Simulation summary

Compound & Symmetry & Case & Theory & min. optical phonon freq. at Γ (imag. as negative) [cm-1] \\
\hline
monoclinic Mo3 O12 W1 & Cm & ε$_{biax}$ = -2.4% in the (001) plane & GGA-PBEsol & -108.0 \\